Calculated properties

Calculations on monoclinic HgLi2GeS2Te2 (C2) with MACE-MPA-0 (machine-learned potential) yield a shear modulus (Hill average) of 11.44 GPa, a Young's modulus (Hill average) of 29.69 GPa, a Poisson's ratio (Hill average) of 0.297, a longitudinal speed of sound in a polycrystal of 2.899 km/s, a transverse speed of sound in a polycrystal of 1.556 km/s and an elastic Debye temperature of 173.2 K.

Calculations on Ag6RuF12 (R-3) with r2SCAN yield a highest mode slope of -1.0 cm-1/GPa, a highest mode Gruneisen parameter of -0.08, a least Gruneisen parameter of modes from 50 cm-1 of -0.5 and a bulk modulus of 49 GPa.

Calculations on the InGaN (18.75% In)–AlGaN (50% Al) heterointerface on a (0001) In0.1875Al0.8125N substrate with HSE06+SOC yield an electron barrier from the first layer into the second of 1.115 eV, a computed first layer's gap of 2.390 eV and a computed second layer's gap of 4.108 eV.

With r2SCAN, we obtain for cubic Co2GeO4 (Fd-3m) a density of 5.88 g/cm³ and a cohesive energy of 4.96 eV/atom.